When hexagonal InAlO₃ (P6₃/mmc) is calculated with r²SCAN+rVV10 with independent particles and HSE06's gap, the Abbe number is 45.0, the spread of the onset of absorption between polarisations is 0.69 eV, the electronic permittivity by independent particles is 3.41, the limiting solar efficiency of a film 500 nm thick is 0.0 % and the absorption coefficient at 589 nm is 0.00 per μm.